{"compound": "Sr2HfSnO6", "space_group": "I4/m, No. 87", "method": "PBEsol", "unit cell volume [Å³]": 267.1, "number of atoms in the cell": 20}
{"compound": "NbMoCu", "space_group": "P4/nmm, No. 129", "method": "HSE06", "unit cell volume (Z = 2) [Å³]": 90.88}
{"compound": "LaGaTeSe", "space_group": "Pmc21, No. 26", "method": "r2SCAN", "unit cell volume (8 atoms) [Å³]": 216.6, "volume per atom [Å³]": 27.08}
{"compound": "CoPd3Si8", "space_group": "Pm-3m, No. 221", "method": "SevenNet-0 (machine-learned potential)", "unit cell volume (12 atoms) [Å³]": 186.6, "volume per atom [Å³]": 15.55}
{"compound": "Ta2Mo", "space_group": "Fmmm, No. 69", "method": "PET-OMat-S (machine-learned potential)", "unit cell volume [Å³]": 208.5, "number of atoms in the cell": 12}
{"compound": "LiCa3Ag2P3", "space_group": "Amm2", "method": "r2SCAN", "unit cell volume [Å³]": 353.7, "number of formula units Z": 2}
{"compound": "Ba2ZrMnO6", "space_group": "Fm-3m, No. 225", "method": "PET-OMat-S (machine-learned potential)", "remark": "not the ground state", "unit cell volume [Å³]": 545.1, "number of formula units Z": 4}
{"compound": "Li2ZnGe", "space_group": "F-43m", "method": "r2SCAN+rVV10", "unit cell volume [Å³]": 224.3, "number of formula units Z": 4, "volume per atom [Å³]": 14.02}
{"compound": "K2Au2SeS", "space_group": "Pmc21", "method": "PBEsol", "unit cell volume [Å³]": 380.2, "number of atoms in the cell": 12}
{"compound": "scheelite-type YVO4", "method": "PET-MAD-S 1.6 (machine-learned potential)", "unit cell volume [Å³]": 284.3, "number of atoms in the cell": 24, "volume per atom [Å³]": 11.85}
{"compound": "PtZnIn2", "space_group": "P63/mmc, No. 194", "method": "r2SCAN+SOC", "unit cell volume (8 atoms) [Å³]": 154.3}
{"compound": "Co3Ni4Cu", "space_group": "P2/m", "method": "SevenNet-0 (machine-learned potential)", "unit cell volume (Z = 1) [Å³]": 88.12, "volume per atom [Å³]": 11.01}